Computed values

- FePt (R-3m): DFT (PBE) volume of the conventional unit cell (hexagonal axes, Z = 3) 84.54 Å³, volume per atom 14.09 Å³
- TiSc3N4 (Pm-3m): PET-OMAD-S (machine-learned potential) volume of the conventional unit cell 84.57 Å³, number of atoms in the cell 8, volume per atom 10.57 Å³